Task: estimate the SevenNet-0 (machine-learned potential) result for rhombohedral Al<sub>3</sub>In<sub>2</sub>P<sub>7</sub>Tl<sub>2</sub> [R3m].
Answer: volume of the conventional unit cell (hexagonal axes) 1033 Å³, number of formula units Z 3 and volume per atom 24.58 Å³

Q: What does PBEsol give for hexagonal dicalcium germanide [P6<sub>3</sub>/mmc]?
A: The conventional cell volume (Z = 2) is 153.8 Å³.

Task: estimate the BEEF-vdW result for trigonal HfS<sub>5</sub>SeSn<sub>2</sub> [P3m1] (remark: doubtful: it relaxed to a cell whose proportions differ from the given one's by over 8%).
Answer: volume of the conventional unit cell (9 atoms) 230.6 Å³

Q: What does r2SCAN give for orthorhombic LaN<sub>6</sub>Ti<sub>4</sub> [Cmcm]?
A: The unit cell volume is 482.7 Å³ and the number of formula units Z is 4.

Q: What does PBEsol give for monoclinic F<sub>4</sub>OV<sub>2</sub> [C2/c]?
A: The unit cell volume (Z = 4) is 323.6 Å³ and the volume per atom is 11.56 Å³.

Task: estimate the MACE-MPA-0 (machine-learned potential) result for cubic Mo<sub>3</sub>Ta [Fm-3m].
Answer: volume of the unit cell (16 atoms) 260.1 Å³ and volume per atom 16.26 Å³

Q: What does PBEsol give for monoclinic Cd<sub>4</sub>SSe<sub>2</sub>Te [Pm]?
A: The cell volume (8 atoms) is 229.0 Å³.

Task: estimate the PBEsol result for thortveitite-type indium disilicate.
Answer: unit-cell volume (22 atoms) 264.5 Å³

Task: estimate the PBEsol result for wurtzite beryllium sulfide.
Answer: conventional cell volume (Z = 2) 56.79 Å³

Task: estimate the r2SCAN result for monoclinic AuBa<sub>6</sub>Pd<sub>3</sub> [P2<sub>1</sub>/m].
Answer: cell volume 772.6 Å³, number of formula units Z 2 and volume per atom 38.63 Å³

Task: estimate the r2SCAN result for trigonal InLi<sub>2</sub>NaP<sub>2</sub> [P-3m1].
Answer: unit cell volume (Z = 1) 108.1 Å³ and volume per atom 18.02 Å³

Task: estimate the r2SCAN result for orthorhombic HgSe<sub>3</sub>Si [C222<sub>1</sub>].
Answer: cell volume V 555.0 Å³ and number of formula units Z 4